Calculated properties

r2SCAN+rVV10 predicts that monoclinic C₇H₇ClN₂ in Cc has a n(C 2p) per atom summed over filled states of 2.8, a normalized first moment of the occupied C 2p projected density of states about the VBM of -4.36 eV, a n(H 1s) per atom summed over filled states of 0.6, a normalized first moment of the occupied H 1s projected density of states about the VBM of -5.82 eV, a n(N 2p) per atom summed over filled states of 3.7 and a normalized first moment of the occupied N 2p projected density of states about the VBM of -5.03 eV.

r²SCAN predicts that orthorhombic ScRh₆Ga₅ in Cmmm has a n(Sc 3d) per atom summed over filled states of 1.8, a band center ε_3d − EF of occupied Sc states of -3.42 eV, a n(Rh 4d) per atom summed over filled states of 8.4, a band center ε_4d − EF of occupied Rh states of -3.24 eV, a n(Ga 4s) per atom summed over filled states of 1.0 and a band center ε_4s − EF of occupied Ga states of -8.14 eV.

r2SCAN+rVV10 gives trigonal Cs₂LaNpSe₄ in P-3m1 a n(Cs 5p) per atom summed over filled states of 6.0, a normalized first moment of the occupied Cs 5p projected density of states about the VBM of -9.68 eV, a n(La 5d) per atom summed over filled states of 1.7, a n(La 4f) per atom summed over filled states of 0.2, a normalized first moment of the occupied La 4f projected density of states about the VBM of -2.36 eV and a n(Np 6d) per atom summed over filled states of 1.9.

r²SCAN gives monoclinic La₂Co₂SnGeC in Cm a n(La 5d) per atom summed over filled states of 2.1, a n(La 4f) per atom summed over filled states of 0.2, a band center ε_4f − EF of occupied La states of -1.92 eV, a n(Co 3d) per atom summed over filled states of 7.9, a band center ε_3d − EF of occupied Co states of -1.97 eV and a n(Sn 5s) per atom summed over filled states of 1.4.

r²SCAN predicts that V10Ge6N in P-31m has a n(N 2p) per atom summed over filled states of 4.1 and a band center ε_2p − EF of occupied N states of -5.89 eV.

r²SCAN predicts that orthorhombic Hf₂PtN in Cmcm has a n(Hf 5d) per atom summed over filled states of 2.7, a band center ε_5d − EF of occupied Hf states of -3.17 eV, a n(Pt 5d) per atom summed over filled states of 8.9, a band center ε_5d − EF of occupied Pt states of -3.63 eV, a n(N 2p) per atom summed over filled states of 4.1 and a band center ε_2p − EF of occupied N states of -5.39 eV.

r2SCAN+rVV10 gives monoclinic CuAs₇PS₇Br in P2₁/c a n(Cu 3d) per atom summed over filled states of 9.7, a normalized first moment of the occupied Cu 3d projected density of states about the VBM of -1.50 eV, a n(As 4s) per atom summed over filled states of 1.8, a normalized first moment of the occupied As 4s projected density of states about the VBM of -9.88 eV, a n(As 4p) per atom summed over filled states of 3.0 and a n(P 3p) per atom summed over filled states of 3.1.

r²SCAN predicts that orthorhombic Sr₂AgGa₂ in Amm2 has a n(Ag 4d) per atom summed over filled states of 9.8, a band center ε_4d − EF of occupied Ag states of -5.08 eV, a n(Ga 4s) per atom summed over filled states of 1.5, a band center ε_4s − EF of occupied Ga states of -5.85 eV, a n(Ga 4p) per atom summed over filled states of 2.7 and a band center ε_4p − EF of occupied Ga states of -1.48 eV.